DFT results

- PtNiSe₄ (#10), at the lattice parameters of PtNiS₄: M06-SX calculated bandgap 0.0 eV